First-principles data

Crystal & Space group & System & Theory & Cubic forces at classical thermal displacements percent of harmonic & Four phonon percent of heat carrying phonons scattering & Tunnelling percent of conductivity \\
\hline
MnSc2ZrS6 & R3 & for T = 600 K & r2SCAN & 27 & 13 & 28 \\
RhBr3 & C2/m & at 600 K & r²SCAN+rVV10 & 23 & 12 & 4 \\
WMoTe2Se2 & P-6m2 & at 300 K & r²SCAN+rVV10 & 13 & 3 & 0.00 \\
MgAs4 & P41212 & for T = 300 K & r2SCAN & 16 & 7 & 5 \\
SnI2O6F2 & P21 & for T = 300 K & r²SCAN+rVV10 & 15 & 6 & 9 \\
D024 TiPd3 & - & for T = 600 K & r2SCAN & 24 & 12 & 19 \\
SrCaTe4 & P4/nbm & for T = 300 K & r²SCAN+rVV10 & 22 & 8 & 7 \\
BiGeSbO6 & P312 & at 600 K & r2SCAN & 19 & 14 & 15 \\